Computed values

* orthorhombic La₂Au₃Ga (Pmm2): PET-OMAD-S (machine-learned potential) (remark: doubtful: it relaxed to a cell whose proportions differ from the given one's by over 8%) unit cell volume 136.9 Å³, number of atoms in the cell 6
* monoclinic Ge₄N₄SO (Cm): GGA-PBE unit cell volume (Z = 2) 300.8 Å³, volume per atom 15.04 Å³
* BAlNP (R3m): GGA-PBEsol unit cell volume (hexagonal axes, Z = 3) 137.3 Å³, volume per atom 11.44 Å³
* Tl2InGaSe4 (I-42m): GGA-PBEsol unit cell volume 420.3 Å³, number of atoms in the cell 16
* orthorhombic CaYGa₂ (Pmmn): GGA-PBE unit cell volume 202.0 Å³, number of formula units Z 2
* monoclinic YbCoB₅O₁₀ (P2₁/c): r2SCAN+U unit cell volume (68 atoms) 601.8 Å³
* triclinic Zr₆RuS (P1̄): GGA-PBEsol unit cell volume (Z = 1) 162.4 Å³, volume per atom 20.30 Å³
* monoclinic Cs₃Bi₂PuS₆ (C2/m): r2SCAN+rVV10 unit cell volume (24 atoms) 724.3 Å³
* monoclinic MgMn₃Ge₂O₈ (C2/m): PBE+U unit cell volume (Z = 2) 347.5 Å³
* VAsO4 (I41md): r²SCAN unit cell volume (24 atoms) 234.2 Å³
* monoclinic KNa₂SbSeS₃ (Cm): r²SCAN unit cell volume (Z = 2) 430.5 Å³
* CoAl7 (C2/m): PET-OMat-S (machine-learned potential) unit cell volume (Z = 2) 241.4 Å³
* orthorhombic HfZrTiO₆ (Imm2): GGA-PBE unit cell volume (Z = 2) 189.9 Å³
* Zn8Ta7O24(NSO3) (Pm): GGA-PBEsol unit cell volume (44 atoms) 577.7 Å³
* cubic TiCo₇ (Fm3̄m): GGA-PBEsol unit cell volume 347.1 Å³, number of formula units Z 4, volume per atom 10.85 Å³
* orthorhombic BiInO₃ (Pnma): r²SCAN unit cell volume 274.8 Å³, number of formula units Z 4
* tetragonal SrPtAl₆ (P4/mmm): r²SCAN unit cell volume 159.3 Å³, number of formula units Z 1, volume per atom 19.92 Å³
* trigonal ScYAlN₃ (P3m1): GGA-PBEsol unit cell volume (Z = 1) 67.48 Å³
* orthorhombic Ag₃GeS₄ (Pmn2₁): GGA-PBEsol unit cell volume (16 atoms) 344.0 Å³
* tetragonal Cs₂RbSeF (P4/mmm): r2SCAN+rVV10 unit cell volume 170.8 Å³, number of atoms in the cell 5
* GeSiC2 (P63mc): PET-MAD-S 1.6 (machine-learned potential) unit cell volume 89.13 Å³, number of formula units Z 2
* rhombohedral BaCoO₃ (R3̄m): r²SCAN unit cell volume (hexagonal axes, Z = 9) 564.3 Å³
* WTa3Se8 (P-6m2): r2SCAN+D3(BJ) unit cell volume 261.7 Å³, number of formula units Z 1, volume per atom 21.81 Å³
* hexagonal SmCd₃ (P6₃/mmc): GGA-PBEsol unit cell volume (8 atoms) 184.5 Å³